Calculated properties

According to r2SCAN, V6NS2 (space group C2/m) has a principal component of the electric field gradient at the nitrogen site of 0.99 ×10²¹ V/m², an EFG asymmetry parameter η at the N site of 0.43, a magnitude of the N quadrupole coupling constant of 0.488 MHz, a highest ν_NQR(N) of 0.419 MHz, a principal component of the electric field gradient at the sulfur site of -2.04 ×10²¹ V/m² and an EFG asymmetry parameter η at the S site of 0.69.
At the r2SCAN+rVV10 level, HgAg2GeSe4 (space group I-42m, No. 121) shows a principal component of the electric field gradient at the silver site of -3.86 ×10²¹ V/m², an EFG asymmetry parameter η at the Ag site of 0.00 and an EFG asymmetry parameter η at the Ge site of 0.00.
At the r2SCAN level, stannite-type copper magnesium tin sulfide shows a principal component of the electric field gradient at the copper site of -0.52 ×10²¹ V/m², an EFG asymmetry parameter η at the Cu site of 0.00, a magnitude of the Cu quadrupole coupling constant of 2.75 MHz, a highest ν_NQR(Cu) of 1.37 MHz, a principal component of the electric field gradient at the magnesium site of 0.21 ×10²¹ V/m² and an EFG asymmetry parameter η at the Mg site of 0.00.
According to r2SCAN, C15 Co2Ti (space group Fd-3m, No. 227) has a principal component of the electric field gradient at the titanium site of 0.00 ×10²¹ V/m², a principal component of the electric field gradient at the cobalt site of -5.50 ×10²¹ V/m², an EFG asymmetry parameter η at the Co site of 0.00, a magnitude of the Co quadrupole coupling constant of 55.8 MHz and a highest ν_NQR(Co) of 12.0 MHz.
At the r2SCAN+rVV10 level, Bi4GaBa4 (space group P42/nmc, No. 137) shows a principal component of the electric field gradient at the barium site of -3.37 ×10²¹ V/m², an EFG asymmetry parameter η at the Ba site of 0.80, a magnitude of the Ba quadrupole coupling constant of 19.2 MHz, a highest ν_NQR(Ba) of 10.6 MHz, a principal component of the electric field gradient at the gallium site of 0.61 ×10²¹ V/m² and an EFG asymmetry parameter η at the Ga site of 0.00.
At the r2SCAN level, YScMg4 (space group Immm) shows a principal component of the electric field gradient at the yttrium site of -2.87 ×10²¹ V/m², an EFG asymmetry parameter η at the Y site of 0.06, a principal component of the electric field gradient at the scandium site of -2.13 ×10²¹ V/m², an EFG asymmetry parameter η at the Sc site of 0.02, a magnitude of the Sc quadrupole coupling constant of 11.3 MHz and a highest ν_NQR(Sc) of 2.43 MHz.
According to r2SCAN, L10-ordered GaMn has a principal component of the electric field gradient at the manganese site of 4.96 ×10²¹ V/m², an EFG asymmetry parameter η at the Mn site of 0.00, a magnitude of the Mn quadrupole coupling constant of 39.5 MHz, a highest ν_NQR(Mn) of 11.9 MHz, a principal component of the electric field gradient at the gallium site of -4.00 ×10²¹ V/m² and an EFG asymmetry parameter η at the Ga site of 0.00.
At the r2SCAN level, Al6AuBa2Si4 (space group R-3m, No. 166) shows a principal component of the electric field gradient at the barium site of -5.71 ×10²¹ V/m², an EFG asymmetry parameter η at the Ba site of 0.00, a magnitude of the Ba quadrupole coupling constant of 32.6 MHz and a highest ν_NQR(Ba) of 16.3 MHz.
According to r2SCAN+rVV10, CsMgPO4·6H2O (space group P63mc) has a principal component of the electric field gradient at the cesium site of 2.56 ×10²¹ V/m², an EFG asymmetry parameter η at the Cs site of 0.00, a magnitude of the Cs quadrupole coupling constant of 0.212 MHz, a highest ν_NQR(Cs) of 0.046 MHz, a principal component of the electric field gradient at the magnesium site of 0.139 ×10²¹ V/m² and an EFG asymmetry parameter η at the Mg site of 0.00.
At the r2SCAN level, Al3Ir2NiHfSc2 (space group Amm2, No. 38) shows a principal component of the electric field gradient at the nickel site of 2.79 ×10²¹ V/m², an EFG asymmetry parameter η at the Ni site of 0.40, a magnitude of the Ni quadrupole coupling constant of 10.9 MHz and a highest ν_NQR(Ni) of 5.62 MHz.
According to r2SCAN, AlRh7 (space group Fm-3m, No. 225) has a principal component of the electric field gradient at the aluminum site of 0.00 ×10²¹ V/m².
According to r2SCAN, CaMgNbO4F (space group C2/c) has a principal component of the electric field gradient at the fluorine site of -4.29 ×10²¹ V/m² and an EFG asymmetry parameter η at the F site of 0.54.
At the r2SCAN level, IrRh3Ba2Ge4 (space group P-4m2, No. 115) shows a principal component of the electric field gradient at the barium site of -12.7 ×10²¹ V/m², an EFG asymmetry parameter η at the Ba site of 0.06, a magnitude of the Ba quadrupole coupling constant of 72.7 MHz and a highest ν_NQR(Ba) of 36.4 MHz.
At the r2SCAN+rVV10 level, GaAu2Br6 (space group C2/c, No. 15) shows a principal component of the electric field gradient at the gallium site of -6.42 ×10²¹ V/m², an EFG asymmetry parameter η at the Ga site of 0.97, a magnitude of the Ga quadrupole coupling constant of 26.5 MHz and a highest ν_NQR(Ga) of 15.2 MHz.
At the r2SCAN+U level, WNbBa2O6 (space group Fm-3m, No. 225) shows a principal component of the electric field gradient at the barium site of -0.018 ×10²¹ V/m², an EFG asymmetry parameter η at the Ba site of 0.00, a magnitude of the Ba quadrupole coupling constant of 0.103 MHz, a highest ν_NQR(Ba) of 0.051 MHz, a principal component of the electric field gradient at the niobium site of -0.25 ×10²¹ V/m² and an EFG asymmetry parameter η at the Nb site of 0.00.
According to r2SCAN, AFI-type silicon dioxide has a principal component of the electric field gradient at the silicon site of 0.67 ×10²¹ V/m² and an EFG asymmetry parameter η at the Si site of 0.96.
According to r2SCAN, Rh2CeB2C (space group I4/mmm, No. 139) has a principal component of the electric field gradient at the carbon site of -2.58 ×10²¹ V/m² and an EFG asymmetry parameter η at the C site of 0.02.
At the r2SCAN+U level, Li4GeV2SiO10 (space group P-4m2) shows a principal component of the electric field gradient at the silicon site of 0.23 ×10²¹ V/m² and an EFG asymmetry parameter η at the Si site of 0.01.
At the r2SCAN level, InYb2Ge2 (space group P4/mbm, No. 127) shows a principal component of the electric field gradient at the indium site of -8.06 ×10²¹ V/m², an EFG asymmetry parameter η at the In site of 0.00, a magnitude of the In quadrupole coupling constant of 151 MHz, a highest ν_NQR(In) of 25.1 MHz, a principal component of the electric field gradient at the germanium site of -13.7 ×10²¹ V/m² and an EFG asymmetry parameter η at the Ge site of 0.01.
According to r2SCAN+rVV10, AgInSe2 (space group P3m1) has a principal component of the electric field gradient at the silver site of 8.82 ×10²¹ V/m², an EFG asymmetry parameter η at the Ag site of 0.00, a principal component of the electric field gradient at the indium site of -11.3 ×10²¹ V/m², an EFG asymmetry parameter η at the In site of 0.00, a magnitude of the In quadrupole coupling constant of 212 MHz and a highest ν_NQR(In) of 35.3 MHz.
At the r2SCAN level, MgY2N (space group P63/mmc, No. 194) shows a principal component of the electric field gradient at the yttrium site of -0.48 ×10²¹ V/m², an EFG asymmetry parameter η at the Y site of 0.00, a principal component of the electric field gradient at the magnesium site of -1.25 ×10²¹ V/m², an EFG asymmetry parameter η at the Mg site of 0.00, a magnitude of the Mg quadrupole coupling constant of 5.99 MHz and a highest ν_NQR(Mg) of 1.80 MHz.
At the r2SCAN level, Ru3MoP2 (space group Pmc21, No. 26) shows a principal component of the electric field gradient at the molybdenum site of -13.5 ×10²¹ V/m², an EFG asymmetry parameter η at the Mo site of 0.45, a magnitude of the Mo quadrupole coupling constant of 7.17 MHz and a highest ν_NQR(Mo) of 2.07 MHz.
At the r2SCAN level, Ag3Sn (space group Imm2) shows a principal component of the electric field gradient at the tin site of 6.11 ×10²¹ V/m² and an EFG asymmetry parameter η at the Sn site of 0.94.
According to r2SCAN, Nb2GdK2RbO8 (space group P-3m1, No. 164) has a principal component of the electric field gradient at the rubidium site of -4.21 ×10²¹ V/m², an EFG asymmetry parameter η at the Rb site of 0.00, a magnitude of the Rb quadrupole coupling constant of 13.6 MHz, a highest ν_NQR(Rb) of 6.79 MHz, a principal component of the electric field gradient at the potassium site of -1.73 ×10²¹ V/m² and an EFG asymmetry parameter η at the K site of 0.00.